Calculated properties

According to r2SCAN meta-GGA, Co4Fe3Ge2 (P-3m1) has a magnetic moment of 14.50 μB per formula unit. According to r2SCAN+rVV10, ruthenium tetraphosphide (C2221) has a magnetic moment of 0.00 μB per formula unit. At the r2SCAN+U level, MoAg2KF6 (Fm-3m) (remark: the magnetic order is undecided) shows a magnetic moment of 2.99 μB per formula unit. According to r2SCAN meta-GGA, Rh3NdB2 (P6/mmm) (remark: 4f moments left out) has a magnetic moment of 0.00 μB per formula unit. At the PBEsol+SOC level, IrCo3N (Pm-3m) shows a magnetic moment of 4.61 μB per formula unit. At the r2SCAN+U level, VMn5O8 (P-1) (remark: the magnetic order is undecided) shows a magnetic moment of 4.00 μB per formula unit. At the HSE06 hybrid DFT level, Bi2CdEu2 (Cmc21) (remark: doubtful: it relaxed to a cell whose proportions differ from the given one's by over 8%) shows a magnetic moment of 14.0 μB per formula unit. At the r2SCAN meta-GGA level, ZnMnInS4 (Imma) shows a magnetic moment of 4.00 μB per formula unit. According to r2SCAN meta-GGA, Mg2BC (P63/mmc) has a magnetic moment of 0.00 μB per formula unit. At the r2SCAN meta-GGA level, iron distannide (Fmmm) shows a magnetic moment of 0.00 μB per formula unit. According to r2SCAN meta-GGA, RbBaSb (P63/mmc) has a magnetic moment of 0.00 μB per formula unit. According to r2SCAN meta-GGA, Mo3Y2Ge4 (Pnma) has a magnetic moment of 0.00 μB per formula unit.